r2SCAN+rVV10 gives C<sub>4</sub>H<sub>14</sub>MgN<sub>2</sub>O<sub>10</sub>P<sub>2</sub> [P2<sub>1</sub>] an elastic constant C<sub>11</sub> of 40.3 GPa, an elastic constant C<sub>12</sub> of 22.3 GPa, an elastic constant C<sub>13</sub> of 21.7 GPa, an elastic constant C<sub>22</sub> of 67.1 GPa, an elastic constant C<sub>23</sub> of 26.6 GPa and an elastic constant C<sub>33</sub> of 65.5 GPa.

r²SCAN predicts that NiRhP [P-62m] has an elastic constant C<sub>11</sub> of 291 GPa, an elastic constant C<sub>12</sub> of 225 GPa, an elastic constant C<sub>13</sub> of 186 GPa, an elastic constant C<sub>33</sub> of 283 GPa and an elastic constant C<sub>44</sub> of 92.8 GPa.

r²SCAN gives Co<sub>3</sub>Ir<sub>2</sub>Pt<sub>2</sub> [C2/m] an elastic constant C<sub>44</sub> of 161 GPa, an elastic constant C<sub>55</sub> of 97.5 GPa, an elastic constant C<sub>66</sub> of 151 GPa, an elastic constant C<sub>15</sub> of -46.6 GPa, an elastic constant C<sub>25</sub> of -6.6 GPa and an elastic constant C<sub>35</sub> of 18.4 GPa.

r²SCAN gives Ca<sub>2</sub>AgGa<sub>3</sub> [Cm] an elastic constant C<sub>46</sub> of 10.5 GPa.

r²SCAN predicts that SrYPt<sub>2</sub>P<sub>2</sub> [P-3m1] has an elastic constant C<sub>11</sub> of 222 GPa, an elastic constant C<sub>12</sub> of 127 GPa, an elastic constant C<sub>13</sub> of 53.1 GPa, an elastic constant C<sub>33</sub> of 144 GPa, an elastic constant C<sub>44</sub> of 42.2 GPa and an elastic constant C<sub>14</sub> of 4.0 GPa.

r2SCAN+rVV10 and r2SCAN gives C₈H₆CdClN₃O₃S [P2₁] an elastic constant C<sub>46</sub> of 0.6 GPa.

r²SCAN predicts that V<sub>3</sub>W<sub>2</sub> [C2/m] has an elastic constant C<sub>44</sub> of 76.3 GPa, an elastic constant C<sub>55</sub> of 83.2 GPa, an elastic constant C<sub>66</sub> of 64.3 GPa, an elastic constant C<sub>15</sub> of 9.4 GPa, an elastic constant C<sub>25</sub> of -13.1 GPa and an elastic constant C<sub>35</sub> of 8.2 GPa.

r²SCAN gives ErRhB<sub>4</sub> [Pbam] an elastic constant C<sub>11</sub> of 487 GPa, an elastic constant C<sub>12</sub> of 114 GPa, an elastic constant C<sub>13</sub> of 109 GPa, an elastic constant C<sub>22</sub> of 485 GPa, an elastic constant C<sub>23</sub> of 113 GPa and an elastic constant C<sub>33</sub> of 407 GPa.

r²SCAN predicts that LiSr<sub>3</sub>TaO<sub>6</sub> [R-3c] has an elastic constant C<sub>11</sub> of 187 GPa, an elastic constant C<sub>12</sub> of 82.2 GPa, an elastic constant C<sub>13</sub> of 48.2 GPa, an elastic constant C<sub>33</sub> of 187 GPa, an elastic constant C<sub>44</sub> of 45.7 GPa and an elastic constant C<sub>14</sub> of -5.5 GPa.

r²SCAN predicts that Sr<sub>4</sub>Ir<sub>6</sub>O<sub>19</sub> [I23] has an elastic constant C<sub>11</sub> of 214 GPa, an elastic constant C<sub>12</sub> of 60.5 GPa and an elastic constant C<sub>44</sub> of 21.7 GPa.

r2SCAN+rVV10 gives benzene chromium tricarbonyl [P2<sub>1</sub>/m] an elastic constant C<sub>11</sub> of 24.0 GPa, an elastic constant C<sub>12</sub> of 7.8 GPa, an elastic constant C<sub>13</sub> of 10.1 GPa, an elastic constant C<sub>22</sub> of 25.0 GPa, an elastic constant C<sub>23</sub> of 4.2 GPa and an elastic constant C<sub>33</sub> of 25.5 GPa.

r2SCAN+U+rVV10 gives CoW<sub>2</sub>Cl<sub>10</sub> [Cc] an elastic constant C<sub>11</sub> of 36.1 GPa, an elastic constant C<sub>12</sub> of 11.7 GPa, an elastic constant C<sub>13</sub> of 5.6 GPa, an elastic constant C<sub>22</sub> of 55.9 GPa, an elastic constant C<sub>23</sub> of 6.6 GPa and an elastic constant C<sub>33</sub> of 25.9 GPa.

r²SCAN predicts that Ca2MgRhO6 [P21/c] has an elastic constant C<sub>46</sub> of -0.2 GPa.

r²SCAN predicts that ScNiSi3 [Cmmm] has an elastic constant C<sub>11</sub> of 263 GPa, an elastic constant C<sub>12</sub> of 91.9 GPa, an elastic constant C<sub>13</sub> of 51.1 GPa, an elastic constant C<sub>22</sub> of 332 GPa, an elastic constant C<sub>23</sub> of 66.8 GPa and an elastic constant C<sub>33</sub> of 228 GPa.

r²SCAN predicts that SrCa<sub>4</sub>Zn [P4/mmm] has an elastic constant C<sub>11</sub> of 40.2 GPa, an elastic constant C<sub>12</sub> of 4.5 GPa, an elastic constant C<sub>13</sub> of 14.3 GPa, an elastic constant C<sub>33</sub> of 29.9 GPa, an elastic constant C<sub>44</sub> of 12.9 GPa and an elastic constant C<sub>66</sub> of 7.8 GPa.

r2SCAN+rVV10 predicts that tetragonal pentaerythritol (C<sub>5</sub>H<sub>12</sub>O<sub>4</sub>) has an elastic constant C<sub>16</sub> of -2.3 GPa.

r²SCAN predicts that Gd<sub>2</sub>Te<sub>4</sub>SO<sub>14</sub> [P-1] has an elastic constant C<sub>44</sub> of 30.1 GPa, an elastic constant C<sub>55</sub> of 20.7 GPa, an elastic constant C<sub>66</sub> of 17.7 GPa, an elastic constant C<sub>14</sub> of -0.9 GPa, an elastic constant C<sub>15</sub> of 4.1 GPa and an elastic constant C<sub>16</sub> of 4.6 GPa.

r2SCAN+rVV10 predicts that Pd<sub>2</sub>Bi<sub>3</sub> [R-3c] has an elastic constant C<sub>11</sub> of 110 GPa, an elastic constant C<sub>12</sub> of 81.4 GPa, an elastic constant C<sub>13</sub> of 70.6 GPa, an elastic constant C<sub>33</sub> of 94.4 GPa, an elastic constant C<sub>44</sub> of 3.3 GPa and an elastic constant C<sub>14</sub> of 3.6 GPa.

r²SCAN gives Mg2Au3Al2 [C2/m] an elastic constant C<sub>44</sub> of 15.0 GPa, an elastic constant C<sub>55</sub> of 14.0 GPa, an elastic constant C<sub>66</sub> of 33.3 GPa, an elastic constant C<sub>15</sub> of 9.2 GPa, an elastic constant C<sub>25</sub> of -8.3 GPa and an elastic constant C<sub>35</sub> of -0.1 GPa.

r²SCAN predicts that Ca<sub>2</sub>CoGa<sub>2</sub> [C2/m] has an elastic constant C<sub>11</sub> of 56.2 GPa, an elastic constant C<sub>12</sub> of 36.8 GPa, an elastic constant C<sub>13</sub> of 20.4 GPa, an elastic constant C<sub>22</sub> of 96.2 GPa, an elastic constant C<sub>23</sub> of 25.4 GPa and an elastic constant C<sub>33</sub> of 108 GPa.

r2SCAN+U predicts that spinel CdCr2O4 [Fd-3m] has an elastic constant C<sub>11</sub> of 234 GPa, an elastic constant C<sub>12</sub> of 161 GPa and an elastic constant C<sub>44</sub> of 83.2 GPa.

r²SCAN gives zinc silicate [I-42m] an elastic constant C<sub>11</sub> of 146 GPa, an elastic constant C<sub>12</sub> of 92.9 GPa, an elastic constant C<sub>13</sub> of 102 GPa, an elastic constant C<sub>33</sub> of 135 GPa, an elastic constant C<sub>44</sub> of 56.0 GPa and an elastic constant C<sub>66</sub> of 47.4 GPa.

r²SCAN predicts that LaB<sub>2</sub>O<sub>4</sub>Cl [P-1] has an elastic constant C<sub>11</sub> of 235 GPa, an elastic constant C<sub>12</sub> of 62.6 GPa, an elastic constant C<sub>13</sub> of 25.8 GPa, an elastic constant C<sub>22</sub> of 186 GPa, an elastic constant C<sub>23</sub> of 31.2 GPa and an elastic constant C<sub>33</sub> of 104 GPa.

r²SCAN predicts that K<sub>2</sub>PbRh<sub>2</sub>O<sub>6</sub> [C2/m] has an elastic constant C<sub>11</sub> of 207 GPa, an elastic constant C<sub>12</sub> of 72.8 GPa, an elastic constant C<sub>13</sub> of 34.4 GPa, an elastic constant C<sub>22</sub> of 220 GPa, an elastic constant C<sub>23</sub> of 42.6 GPa and an elastic constant C<sub>33</sub> of 112 GPa.

r²SCAN predicts that Sc4Mo2Ga3C3 [C2/c] has an elastic constant C<sub>44</sub> of 82.8 GPa, an elastic constant C<sub>55</sub> of 83.9 GPa, an elastic constant C<sub>66</sub> of 81.9 GPa, an elastic constant C<sub>15</sub> of -0.8 GPa, an elastic constant C<sub>25</sub> of 5.4 GPa and an elastic constant C<sub>35</sub> of -0.1 GPa.

r²SCAN predicts that BaAg<sub>2</sub>AlS<sub>4</sub> [I222] has an elastic constant C<sub>11</sub> of 113 GPa, an elastic constant C<sub>12</sub> of 55.6 GPa, an elastic constant C<sub>13</sub> of 34.8 GPa, an elastic constant C<sub>22</sub> of 84.2 GPa, an elastic constant C<sub>23</sub> of 28.5 GPa and an elastic constant C<sub>33</sub> of 67.3 GPa.

r²SCAN predicts that Mg4Ag3Zn2 [C2/m] has an elastic constant C<sub>46</sub> of -24.1 GPa.

r²SCAN predicts that Mg<sub>5</sub>Rh<sub>4</sub>Ga<sub>2</sub> [P-1] has an elastic constant C<sub>11</sub> of 215 GPa, an elastic constant C<sub>12</sub> of 50.4 GPa, an elastic constant C<sub>13</sub> of 63.7 GPa, an elastic constant C<sub>22</sub> of 184 GPa, an elastic constant C<sub>23</sub> of 87.6 GPa and an elastic constant C<sub>33</sub> of 172 GPa.

r²SCAN predicts that K<sub>7</sub>Ta(SO<sub>4</sub>)<sub>6</sub> [R-3] has an elastic constant C<sub>11</sub> of 48.4 GPa, an elastic constant C<sub>12</sub> of 17.8 GPa, an elastic constant C<sub>13</sub> of 19.4 GPa, an elastic constant C<sub>33</sub> of 36.3 GPa, an elastic constant C<sub>44</sub> of 19.9 GPa and an elastic constant C<sub>14</sub> of -2.6 GPa.

r²SCAN gives HfMoGa [Imma] an elastic constant C<sub>44</sub> of 108 GPa, an elastic constant C<sub>55</sub> of 98.2 GPa and an elastic constant C<sub>66</sub> of 79.6 GPa.

r²SCAN gives Nb4CS5 [C2/m] an elastic constant C<sub>11</sub> of 176 GPa, an elastic constant C<sub>12</sub> of 28.1 GPa, an elastic constant C<sub>13</sub> of 26.7 GPa, an elastic constant C<sub>22</sub> of 231 GPa, an elastic constant C<sub>23</sub> of 64.8 GPa and an elastic constant C<sub>33</sub> of 177 GPa.

r2SCAN+rVV10 predicts that C<sub>18</sub>H<sub>26</sub>CuN<sub>4</sub>O<sub>8</sub>S<sub>2</sub> [P-1] has an elastic constant C<sub>45</sub> of 1.9 GPa, an elastic constant C<sub>46</sub> of 1.1 GPa and an elastic constant C<sub>56</sub> of -0.7 GPa.